First-principles data

crystal, space group, system, theory, remark, result, observed
VO(SO4)·6H2O, P-1, -, r²SCAN+U+rVV10, -, Curie–Weiss temperature -0.13 K, -
cubic perovskite BaO3V, -, -, r²SCAN, -, shear modulus μ 109 GPa; E-modulus 274 GPa, -
MgGa2GeN4, I-42m, Li on Mg's site, r²SCAN with HSE06 band edges, further charges may be stable, unpaired-electron count n_unp at a net charge of 0 1; unpaired-electron count n_unp at a net charge of -1 0.00, -
SrSn4(PO4)6, R-3, -, r²SCAN, -, shear modulus μ 51.3 GPa; E-modulus 124 GPa; Poisson's ratio (μ) 0.20; ρ 4.02 g/cm^3; B 65.3 GPa; A^U 0.58, -
HgP2, "P6_3/mmc, No. 194", "temperature: 600, bands: hse06, carriers: holes, doping: 21", "AMSET (r²SCAN's bands fitted to HSE06's, with spin-orbit coupling)", -, relative contribution of polar optical phonons to hole scattering in the pure crystal at 600 K 65 %; inverse hole lifetime due to polar phonons in the impurity-free crystal at 600 K 4.6 per ps, -
InNa5Se4, "P2_1/m, No. 11", -, r²SCAN+rVV10, -, ΔE_hull 0.0 meV atom⁻¹; E_coh 3.09 eV per atom; ρ 3.53 g/cm^3, -
H6HfK2, "P-62m, No. 189", "hydrogen-site vacancy (V_H), 3g position (0.69, 0, 0.5), host decomposition products as atomic reservoirs", r²SCAN with HSE06 band edges, -, formation energy at the VBM for charge state +1 -2.09 eV; formation energy at the VBM for charge state 0 0.72 eV; formation energy at the VBM for charge state -1 5.31 eV, -
GaPd5Se, "P4/mmm, No. 123", -, r²SCAN, -, "n(Pd 4d) per atom summed over filled states 9.3; palladium 4d band centre (filled states only, Fermi level at zero) -3.17 eV; n(Ga 4s) per atom summed over filled states 1.2; gallium 4s band centre (filled states only, Fermi level at zero) -7.12 eV; n(Ga 4p) per atom summed over filled states 2.0; gallium 4p band centre (filled states only, Fermi level at zero) -4.25 eV", -
ClNaO2, "C2/c, No. 15", -, r²SCAN, -, ΔHf -0.72 eV per atom, formation enthalpy = -307.02 kJ/mol (298 K)
half-Heusler FeSbTa, "F-43m, No. 216", -, r²SCAN, -, F_vib(50 K) 36 meV atom⁻¹; F_vib(100 K) 33 meV atom⁻¹; F_vib(200 K) 18 meV atom⁻¹; F_vib(298 K) -8 meV atom⁻¹; F_vib(600 K) -130 meV atom⁻¹; F_vib(1000 K) -350 meV atom⁻¹, -
rhombohedral Bi (0001)/tetragonal Ca4P2O (101) stack, -, -, r²SCAN+rVV10, -, shortest interatomic distance across the interface 2.85 Å; dipole-induced potential shift at the interface 1.69 eV, -
Mn2Pd3Pt2, C2/m, -, r²SCAN, -, magnetic moment 0.00 μ_B/atom, -
Ag3Ba2Mg6, "P-62m, No. 189", -, r²SCAN, -, ΔHf -0.10 eV per atom, -
CuK2NbS4, "Fddd, No. 70", -, r²SCAN, -, r2SCAN high-frequency relative permittivity 4.25, -
AuCu4Y, "F-43m, No. 216", -, r²SCAN, -, "ε″ (interband, 3 eV) 12; ε″ (interband, 5 eV) 8.7", -
Al2Se6Zn3, "R3, No. 146", -, r²SCAN, -, r2SCAN band gap before spin-orbit correction 2.37 eV, -
BaCu, R-3m, -, r²SCAN+rVV10, -, CIELAB lightness L* 80; redness (a*) 6; b* value 16; C* value in CIELAB color space 17, -
YMg14Zr, Pm, -, r²SCAN, -, Fermi-level density of states 0.40 per eV per atom, -
Ca3Ga2P4, "Pnnm, No. 58", T = 300 K, r²SCAN, -, ω at 50% κph accumulation 58 cm⁻¹; ω at 90% κph accumulation 161 cm⁻¹, -
potassium tetrabromoindate, "Pnna, No. 52", tin-for-indium substitution (Sn_In), r²SCAN+rVV10 with HSE06 band edges, -, "zero-phonon line (ZPL) for hole capture at q = 0 2.24 eV; lattice reorganization energy λ (h⁺ capture, initial q = 0) 1.03 eV; average phonon energy for hole capture in charge state 0 16 meV; lower bound on the Huang–Rhys factor S for hole capture in charge state 0 63.7; classical barrier ΔEb for non-radiative hole capture in the 0 charge state 0.35 eV; Eem (radiative h⁺ capture, initial charge 0) 1.20 eV", -
EuLiPS4, "I4_1/acd, No. 142", -, r²SCAN, -, C11 50.7 GPa; C12 16.8 GPa; C13 18.2 GPa; C33 50.5 GPa; C44 15.2 GPa; C66 14.6 GPa, -
LiVO(PO4)·2H2O, "Cmce, No. 64", -, r²SCAN+U, -, n(O 2p) per atom summed over filled states 5.0; occupied O 2p band centre relative to the VBM -4.63 eV, -
HZO, "Pc, No. 7", "lanthanum–magnesium defect pair (La_Hf–Mg_Hf), modeled as an ordered alloy", HSE06, -, (0/-) thermodynamic transition level above the valence band edge 0.92 eV; (0/-) thermodynamic transition level below the conduction band edge 4.67 eV; (-/3-) thermodynamic transition level above the valence band edge 1.71 eV; (-/3-) thermodynamic transition level below the conduction band edge 3.87 eV, -
As2PSr, "C2/m, No. 12", -, r²SCAN, -, compression modulus 46 GPa, -